First-principles data

rhombohedral Sc1 Se2 Tl1 (0001) surface [R-3m] by DFT (r2SCAN) → surface formation energy 0.19 J m-2
monoclinic As1 Au1 O3 (100) surface [C2/m], 9.7 Å film by HISS+SOC (remark: doubtful: it includes the strain energy of another functional's geometry) → surface formation energy 0.54 J m-2
orthorhombic Ir1 Ti1 Zr1 (013) surface [Pnma] by DFT (r2SCAN) → surface formation energy 2.20 J m-2
Sn5As6 [R3m], (0001) surface by DFT (r2SCAN) → surface formation energy 0.07 J m-2
orthorhombic Ni1 P1 (001) surface [Pbca], no spin by DFT (r2SCAN) → surface formation energy 0.95 J m-2
triclinic La2 Ru2 Tm3 (2-10) surface [P-1] by DFT-PBEsol → surface formation energy 1.01 J m-2
tetragonal Fe6 Ge1 Rh1 (113) surface [P4/mmm] by DFT (r2SCAN) → surface formation energy 2.09 J m-2
orthorhombic Bi2 Ca1 O5 (023) surface [Cmcm], O-terminated, with O and O beneath by DFT (r2SCAN) → surface formation energy 0.49 J m-2